Calculated properties

| crystal | symmetry | theory | permittivity at 633 nm (ε1) | permittivity at 633 nm (ε2) |
|---|---|---|---|---|
| tetragonal MnAl3 intermetallic | No. 136 | DFT-r2SCAN | 15 | 20 |
| orthorhombic Y3Pt5 intermetallic | No. 63 | DFT-r2SCAN | -0.82 | 25 |
| tetragonal Mg3Au2 intermetallic | No. 139 | DFT-r2SCAN | -22 | 15 |
| orthorhombic CuAuIn2 intermetallic | No. 38 | DFT-r2SCAN | -20 | 21 |
| Sc2PtZn2 | Cmmm | DFT-r2SCAN | -4.8 | 12 |
| tetragonal LaCrAsO | No. 129 | DFT-r2SCAN | 7.4 | 4.9 |
| orthorhombic LaNi2PN | No. 63 | DFT-r2SCAN | 0.72 | 12 |
| orthorhombic scandium gallium oxide Sc3GaO | No. 63 | DFT-r2SCAN | 3.1 | 13 |
| monoclinic Ca3LaRh2 intermetallic | No. 12 | DFT-r2SCAN | -2.3 | 15 |
| tetragonal thorium ruthenium carbide Th2Ru6C5 | No. 127 | DFT-r2SCAN | 3.5 | 21 |
| cubic TiCoCuIn intermetallic | No. 216 | DFT-r2SCAN | 3.4 | 14 |
| monoclinic La3Pd4Ga2 intermetallic | No. 12 | DFT-r2SCAN | -4.1 | 12 |